{"compound": "monoclinic Na3RuO4", "space_group": "#12", "system": "T = 300 K", "method": "r²SCAN", "κ_ph [W/m·K]": 2.2, "isotopically pure κ_ph [W/m·K]": 2.2, "phonon thermal conductivity κ_ph in grains of size 100 nm [W/m·K]": 1.8, "thermal diffusivity due to phonons [mm²/s]": 0.75, "C_V [MJ/(m³ K)]": 2.85, "heat-capacity-weighted anharmonic linewidth-to-frequency ratio in percent": 3.5}
{"compound": "orthorhombic KCuHfS3", "space_group": "#63", "system": "T = 300 K", "method": "r²SCAN", "κ_ph [W/m·K]": 3.0, "isotopically pure κ_ph [W/m·K]": 3.0, "phonon thermal conductivity κ_ph in grains of size 100 nm [W/m·K]": 2.3, "thermal diffusivity due to phonons [mm²/s]": 1.6, "C_V [MJ/(m³ K)]": 1.79, "heat-capacity-weighted anharmonic linewidth-to-frequency ratio in percent": 2.6}
{"compound": "scheelite-type europium(II) molybdate", "system": "T = 300 K", "method": "r²SCAN", "lattice contribution to the thermal conductivity parallel to a [W/m·K]": 3.4, "κ_lat (b axis) [W/m·K]": 3.4, "lattice thermal conductivity κ_l in the c direction [W/m·K]": 3.1}
{"compound": "tetragonal Cd2OSe", "space_group": "#122", "system": "T = 300 K", "method": "r²SCAN", "lattice contribution to the thermal conductivity parallel to a [W/m·K]": 3.3, "κ_lat (b axis) [W/m·K]": 3.3, "lattice thermal conductivity κ_l in the c direction [W/m·K]": 3.1}